DFT results

ZrNb2Pd9 (space group No. 139) by r²SCAN → Zr-site Vzz -4.30 ×10²¹ V/m², zirconium electric field gradient (EFG) asymmetry parameter 0.00, Zr quadrupolar coupling magnitude 18.3 MHz, max. NQR freq. (Zr) 5.48 MHz, Nb-site Vzz -3.45 ×10²¹ V/m², niobium electric field gradient (EFG) asymmetry parameter 0.00
LaScIr4 (space group No. 216), Mössbauer hyperfine parameters of 193Ir by r²SCAN → δ(Ir) relative to metallic Ir 1.08 mm/s
Ta2NbRu3 (space group No. 51) by r²SCAN → ε2 at 0.5 eV excluding the intraband (Drude) term 57, ε2 at 0.75 eV excluding the intraband (Drude) term 46, ε2 at 1 eV excluding the intraband (Drude) term 39, ε2 at 1.25 eV excluding the intraband (Drude) term 36, ε2 at 1.5 eV excluding the intraband (Drude) term 34, ε2 at 2 eV excluding the intraband (Drude) term 29
ZrAuCu4 (space group No. 216), -1.6% (111) biaxial strain by PBEsol → calculated bandgap energy 0.0 eV
Ag3SbS4 (space group No. 121), holes by r²SCAN with spin–orbit coupling (remark: The undoped crystal's own electrons and holes change the coefficient by 10 μV/K or more up to 10¹⁹ per cm³ at 600 K and up to 10¹⁹ at 900 K, and the second set's often at heavier doping and lower temperature too. Those values, of which some even have their sign reversed, hang on the gap, and on giving electrons and holes the same relaxation time. r2SCAN usually makes a gap too narrow. HSE06 gives these bands a gap of 1.16 eV) → max. power factor/τ (T = 300 K) 26 ×10¹⁰ W/(m K² s), max. power factor/τ (T = 600 K) 59 ×10¹⁰ W/(m K² s), max. power factor/τ (T = 900 K) 73 ×10¹⁰ W/(m K² s)
RuSnSi2As5 (space group No. 64) by r²SCAN+rVV10 → density ρ 5.88 g/cm3, formation energy with respect to competing phases 83 meV/atom, E_coh 4.05 eV atom⁻¹, D(EF) 0.22 per eV per atom
LaPdAuIn (space group R3m) by r²SCAN → per-atom electron population of the occupied La(5d) states 2.1, centre of gravity of the occupied La 5d states with respect to the Fermi energy -2.62 eV, per-atom electron population of the occupied La(4f) states 0.2, centre of gravity of the occupied La 4f states with respect to the Fermi energy -2.20 eV, per-atom electron population of the occupied Pd(4d) states 9.3, centre of gravity of the occupied Pd 4d states with respect to the Fermi energy -3.00 eV
NpOBr2 (space group No. 8) by r²SCAN+rVV10 shifted to the HSE06 gap → calculated onset energy in excess of the band gap Eg 0.16 eV, lowest photon energy with direct absorption coefficient α_dir ≥ 10 μm⁻¹ 2.82 eV, linear absorption coefficient (direct transitions, 589 nm) 0.00 per μm, theoretical maximum power conversion efficiency of a 0.5 μm thick solar cell from direct absorption 7.7 %
BS2 (space group No. 14), As substitutional on S, 4e (0.39, 0.74, 0.78) by HSE06 → (1+/0) thermodynamic transition level above the valence band edge 0.57 eV, (1+/0) thermodynamic transition level below the conduction band edge 2.70 eV, (0/1-) thermodynamic transition level above the valence band edge 2.21 eV, (0/1-) thermodynamic transition level below the conduction band edge 1.06 eV
InGaSe2 (space group C2/m), sheet, 1 layer by SCAN+rVV10 → surface ionization energy 6.0 eV
MoO2F2 (space group Cmcm) by r²SCAN+rVV10 shifted to the HSE06 gap → real part of the refractive index for E ∥ a at 589 nm 2.27, b-axis refractive index at 589 nm 2.02, c-axis refractive index at 589 nm 1.88
Pd8Cu2Au3 (space group No. 10) by r²SCAN → N(EF) with SOC 1.00 per eV per atom